Simulation summary

Compound, Space group, System, Method, Result
rhombohedral Ti₃S₂SeTe₃, R3, lattice fixed to that of Hf₃S₂SeTe₃, r2SCAN+D3(BJ), average nearest-neighbour interatomic distance 2.585 Å; mean bond length between the Ti site and its 6 nearest neighbours 2.666 Å
LaAu₂, -, "slab cut parallel to the (110) plane, ~8 Å thick, outermost Au replaced by Pt", PBEsol, average nearest-neighbour interatomic distance 2.728 Å; vertical distance between the top and bottom atoms 6.872 Å; shortest interatomic distance between a substituted site and the remainder of the film 2.689 Å
monoclinic Au₂Pd₃Sn₂, C2/m, "(0 0 1) surface, slab thickness = 6.5 Å", r2SCAN, average nearest-neighbour interatomic distance 2.735 Å; film thickness measured between the outermost atomic centers 5.126 Å; minimum atomic pair distance r_min 2.706 Å
orthorhombic Ti₅Cd₃, Cmmm, lattice fixed to that of Ti₅In₃, PBEsol, average nearest-neighbour interatomic distance 2.891 Å; mean bond length between the Cd site and its 12 nearest neighbours 2.951 Å
Sn4GeSe5, I4, "(110) surface, 13.1 Å film", PBEsol, average nearest-neighbour interatomic distance 2.724 Å; film thickness measured between the outermost atomic centers 11.44 Å; minimum atomic pair distance r_min 2.571 Å
Al5P4Sb, R3m, "+1% biaxial strain in the (0001) plane, other dimensions held", r2SCAN, average nearest-neighbour interatomic distance 2.402 Å; smallest first-neighbour distance of antimony 2.565 Å; longest center-to-vertex distance in the Sb coordination polyhedron 2.662 Å
Ca2CrO3I, P4/nmm, on the lattice of Ca2CrO3Br, rVV10, average nearest-neighbour interatomic distance 2.195 Å; mean bond length between the I site and its 9 nearest neighbours 3.331 Å
monoclinic Sr₂CaIn₃Bi₆, C2/m, "[001], [010] shear strain component = +3%", r2SCAN, average nearest-neighbour interatomic distance 3.380 Å; smallest first-neighbour distance of strontium 3.499 Å; longest center-to-vertex distance in the Sr coordination polyhedron 3.643 Å